## Ag3PO4 (space group I-42m)
PBEsol results
unit cell volume (Z = 2): 224.2 Å³